We ran PBEsol on intermetallic LaTiPt<sub>2</sub>Al in I-4m2 and found that its resistivity ρ at 300 K is 75.4 μΩ cm.
When the zirconium tantalum carbide Zr<sub>2</sub>TaC<sub>3</sub> in Pnma is calculated with r2SCAN, the shear modulus is 201 GPa, the elastic modulus is 481 GPa, the Poisson's ratio σ is 0.20, the density is 8.97 g cm⁻³, the inverse volume compressibility is 265 GPa and the A^U is 0.03.